First-principles data

Crystal & Symmetry & Method & Result \\
\hline
O$_8$SrTiV$_2$ & C2/m, #12 & DFT-r2SCAN & electrons per atom (filled shells, Ti 3d) 1.9; band centre from the valence band top (filled shells, Ti 3d) -3.29 eV; electrons per atom (filled shells, V 3d) 2.9; band centre from the valence band top (filled shells, V 3d) -3.05 eV; electrons per atom (filled shells, O 2p) 4.8; band centre from the valence band top (filled shells, O 2p) -2.06 eV \\
PdPt2Sn6 & P-3m1 & DFT-r2SCAN & electrons per atom (filled shells, Sn 5p) 2.5; band centre from the Fermi level (filled shells, Sn 5p) -3.95 eV \\
Ba$_2$Ga$_5$Pd & Cmcm, #63 & DFT-r2SCAN & electrons per atom (filled shells, Ba 5p) 5.9; band centre from the Fermi level (filled shells, Ba 5p) -13.46 eV; electrons per atom (filled shells, Pd 4d) 9.5; band centre from the Fermi level (filled shells, Pd 4d) -2.72 eV; electrons per atom (filled shells, Ga 4s) 1.3; band centre from the Fermi level (filled shells, Ga 4s) -5.90 eV \\
C$_2$UW & Pnma, #62 & DFT-r2SCAN & electrons per atom (filled shells, U 6d) 2.7; electrons per atom (filled shells, U 5f) 2.8; band centre from the Fermi level (filled shells, U 5f) -1.24 eV; electrons per atom (filled shells, W 5d) 4.5; band centre from the Fermi level (filled shells, W 5d) -3.76 eV; electrons per atom (filled shells, C 2p) 3.0 \\
Br$_6$CrSb & C2, #5 & r²SCAN+U+rVV10 & electrons per atom (filled shells, Cr 3d) 4.5; band centre from the valence band top (filled shells, Cr 3d) -2.79 eV; electrons per atom (filled shells, Sb 5s) 2.0; band centre from the valence band top (filled shells, Sb 5s) -7.65 eV; electrons per atom (filled shells, Sb 5p) 2.1; electrons per atom (filled shells, Br 4p) 5.3 \\
Ga$_4$Pd$_4$Pt$_5$ & I4/m, #87 & DFT-r2SCAN & electrons per atom (filled shells, Ga 4p) 2.1; band centre from the Fermi level (filled shells, Ga 4p) -4.48 eV \\
IrLaO$_6$Pd & P-31c, #163 & DFT-r2SCAN & electrons per atom (filled shells, La 5d) 1.0; band centre from the valence band top (filled shells, La 5d) -4.16 eV; electrons per atom (filled shells, La 4f) 0.2; band centre from the valence band top (filled shells, La 4f) -2.93 eV; electrons per atom (filled shells, Pd 4d) 7.9; band centre from the valence band top (filled shells, Pd 4d) -4.42 eV \\
HgC$_{12}$N$_6$H$_8$Cl$_2$ & P-1, #2 & r²SCAN+rVV10 & electrons per atom (filled shells, H 1s) 0.7; band centre from the valence band top (filled shells, H 1s) -6.06 eV; electrons per atom (filled shells, Cl 3p) 5.6; band centre from the valence band top (filled shells, Cl 3p) -1.62 eV \\
Au$_3$RbTl$_4$ & P4/mmm, #123 & DFT-r2SCAN & electrons per atom (filled shells, Tl 6p) 1.7; band centre from the Fermi level (filled shells, Tl 6p) -3.18 eV \\
Al$_3$Ge$_2$Mg$_3$Zn & P-62m, #189 & DFT-r2SCAN & electrons per atom (filled shells, Zn 3d) 9.9; band centre from the Fermi level (filled shells, Zn 3d) -8.20 eV; electrons per atom (filled shells, Al 3p) 2.6; band centre from the Fermi level (filled shells, Al 3p) -4.31 eV; electrons per atom (filled shells, Ge 4s) 1.5; band centre from the Fermi level (filled shells, Ge 4s) -9.02 eV \\
Cu$_4$HfZn$_5$ & P4/mmm, #123 & DFT-r2SCAN & electrons per atom (filled shells, Hf 5d) 3.6; band centre from the Fermi level (filled shells, Hf 5d) -1.87 eV; electrons per atom (filled shells, Cu 3d) 9.8; band centre from the Fermi level (filled shells, Cu 3d) -3.37 eV; electrons per atom (filled shells, Zn 3d) 10; band centre from the Fermi level (filled shells, Zn 3d) -7.61 eV \\
CaLa2Ni2 & P4/mbm & DFT-r2SCAN & electrons per atom (filled shells, La 5d) 2.5; band centre from the Fermi level (filled shells, La 5d) -1.73 eV; electrons per atom (filled shells, La 4f) 0.2; band centre from the Fermi level (filled shells, La 4f) -1.39 eV; electrons per atom (filled shells, Ni 3d) 8.9; band centre from the Fermi level (filled shells, Ni 3d) -1.67 eV \\
Cs$_3$CuK$_2$P$_2$ & R-3m, #166 & r²SCAN+rVV10 & electrons per atom (filled shells, P 3p) 4.7; band centre from the valence band top (filled shells, P 3p) -1.00 eV \\
Cu$_4$O$_{17}$P$_4$SrTi & P42$_1$2, #90 & r²SCAN+U & electrons per atom (filled shells, O 2p) 5.1; band centre from the valence band top (filled shells, O 2p) -3.00 eV \\
FeMgO$_{12}$P$_3$Ti & R3c, #161 & r²SCAN+U & electrons per atom (filled shells, O 2p) 5.1; band centre from the valence band top (filled shells, O 2p) -3.03 eV \\
KCuF3 & P4/mbm & r²SCAN+U & electrons per atom (filled shells, K 3p) 6.0; band centre from the valence band top (filled shells, K 3p) -10.80 eV; electrons per atom (filled shells, Cu 3d) 9.1; band centre from the valence band top (filled shells, Cu 3d) -2.82 eV; electrons per atom (filled shells, F 2p) 5.8; band centre from the valence band top (filled shells, F 2p) -2.81 eV \\
N$_5$NpSr$_5$ & C2, #5 & DFT-r2SCAN & electrons per atom (filled shells, Np 6d) 2.2; band centre from the valence band top (filled shells, Np 6d) -2.29 eV; electrons per atom (filled shells, Np 5f) 3.8; band centre from the valence band top (filled shells, Np 5f) -0.95 eV; electrons per atom (filled shells, N 2p) 4.4; band centre from the valence band top (filled shells, N 2p) -1.45 eV \\
Co$_2$Ni$_{15}$Y$_2$ & R-3m, #166 & DFT-r2SCAN & electrons per atom (filled shells, Y 4d) 2.3; band centre from the Fermi level (filled shells, Y 4d) -2.88 eV; electrons per atom (filled shells, Co 3d) 7.7; band centre from the Fermi level (filled shells, Co 3d) -2.77 eV; electrons per atom (filled shells, Ni 3d) 8.8; band centre from the Fermi level (filled shells, Ni 3d) -2.21 eV \\
NO$_6$TeY & Cmce, #64 & r²SCAN+rVV10 & electrons per atom (filled shells, Te 5p) 1.9; band centre from the valence band top (filled shells, Te 5p) -3.76 eV; electrons per atom (filled shells, O 2p) 4.7; band centre from the valence band top (filled shells, O 2p) -2.99 eV \\
Ta5Ni4As4 & I4/m & DFT-r2SCAN & electrons per atom (filled shells, Ta 5d) 4.2; band centre from the Fermi level (filled shells, Ta 5d) -3.16 eV; electrons per atom (filled shells, Ni 3d) 8.9; band centre from the Fermi level (filled shells, Ni 3d) -2.22 eV; electrons per atom (filled shells, As 4s) 1.4; band centre from the Fermi level (filled shells, As 4s) -13.39 eV \\
BiKZn & P6$_3$/mmc, #194 & r²SCAN+rVV10 & electrons per atom (filled shells, K 3p) 6.0; band centre from the Fermi level (filled shells, K 3p) -14.67 eV; electrons per atom (filled shells, Zn 3d) 10; band centre from the Fermi level (filled shells, Zn 3d) -7.35 eV; electrons per atom (filled shells, Bi 6s) 1.8; band centre from the Fermi level (filled shells, Bi 6s) -10.70 eV \\
La$_2$Rb$_3$Te$_6$U & C2/m, #12 & r²SCAN+rVV10 & electrons per atom (filled shells, Rb 4p) 6.0; band centre from the valence band top (filled shells, Rb 4p) -12.09 eV; electrons per atom (filled shells, La 5d) 1.8; electrons per atom (filled shells, La 4f) 0.2; band centre from the valence band top (filled shells, La 4f) -2.05 eV; electrons per atom (filled shells, U 6d) 1.9 \\
O$_6$RhSbSn & P4$_2$nm, #102 & DFT-r2SCAN & electrons per atom (filled shells, Sb 5s) 0.7; band centre from the valence band top (filled shells, Sb 5s) -9.59 eV; electrons per atom (filled shells, Sb 5p) 1.1; band centre from the valence band top (filled shells, Sb 5p) -6.24 eV; electrons per atom (filled shells, O 2p) 5.0; band centre from the valence band top (filled shells, O 2p) -4.23 eV \\
C$_{24}$H$_{26}$Cl$_2$CoN$_4$O$_{16}$ & P-1, #2 & r²SCAN+rVV10 & electrons per atom (filled shells, N 2p) 2.3; band centre from the valence band top (filled shells, N 2p) -7.75 eV; electrons per atom (filled shells, H 1s) 0.6; band centre from the valence band top (filled shells, H 1s) -6.74 eV; electrons per atom (filled shells, Co 3d) 7.2; band centre from the valence band top (filled shells, Co 3d) -2.00 eV \\
Ba$_2$Cd$_2$Sb$_3$ & C2/m, #12 & r²SCAN+rVV10 & electrons per atom (filled shells, Ba 5p) 6.0; band centre from the valence band top (filled shells, Ba 5p) -13.85 eV; electrons per atom (filled shells, Cd 4d) 10; band centre from the valence band top (filled shells, Cd 4d) -9.15 eV; electrons per atom (filled shells, Sb 5s) 1.8; band centre from the valence band top (filled shells, Sb 5s) -9.10 eV \\
BaCuLaSSeTe & Pnma, #62 & r²SCAN+rVV10 & electrons per atom (filled shells, Ba 5p) 6.0; band centre from the valence band top (filled shells, Ba 5p) -12.99 eV; electrons per atom (filled shells, La 5d) 1.8; electrons per atom (filled shells, La 4f) 0.2; band centre from the valence band top (filled shells, La 4f) -1.51 eV; electrons per atom (filled shells, Cu 3d) 9.8 \\
Ag$_2$O$_2$Zn & P4$_3$2$_1$2, #96 & DFT-r2SCAN & electrons per atom (filled shells, Ag 4d) 9.8; band centre from the valence band top (filled shells, Ag 4d) -3.46 eV; electrons per atom (filled shells, Zn 3d) 9.9; band centre from the valence band top (filled shells, Zn 3d) -5.21 eV; electrons per atom (filled shells, O 2p) 5.2; band centre from the valence band top (filled shells, O 2p) -3.55 eV \\
Ac$_2$N$_2$S$_2$Zr & I4/mmm, #139 & DFT-r2SCAN & electrons per atom (filled shells, Ac 6d) 1.3; band centre from the valence band top (filled shells, Ac 6d) -2.97 eV; electrons per atom (filled shells, Ac 5f) 0.4; band centre from the valence band top (filled shells, Ac 5f) -2.43 eV; electrons per atom (filled shells, Zr 4d) 2.0; band centre from the valence band top (filled shells, Zr 4d) -3.10 eV \\
Sr2LuIrO6 & P21/c & DFT-r2SCAN & electrons per atom (filled shells, O 2p) 5.0; band centre from the Fermi level (filled shells, O 2p) -3.73 eV \\
GaTeY$_2$ & Cmcm, #63 & r²SCAN+rVV10 & electrons per atom (filled shells, Te 5s) 1.6; band centre from the Fermi level (filled shells, Te 5s) -12.40 eV; electrons per atom (filled shells, Te 5p) 4.5; band centre from the Fermi level (filled shells, Te 5p) -4.07 eV \\
Ge$_2$LuNi & Cmcm, #63 & DFT-r2SCAN & electrons per atom (filled shells, Ge 4s) 1.3; band centre from the Fermi level (filled shells, Ge 4s) -9.48 eV; electrons per atom (filled shells, Ge 4p) 2.9; band centre from the Fermi level (filled shells, Ge 4p) -3.99 eV \\
ClH$_2$O$_2$Yb & P2$_1$/m, #11 & r²SCAN+rVV10 & electrons per atom (filled shells, Yb 5d) 1.2; band centre from the valence band top (filled shells, Yb 5d) -3.10 eV; electrons per atom (filled shells, Yb 4f) 13; band centre from the valence band top (filled shells, Yb 4f) -1.50 eV; electrons per atom (filled shells, O 2p) 5.0; band centre from the valence band top (filled shells, O 2p) -3.05 eV \\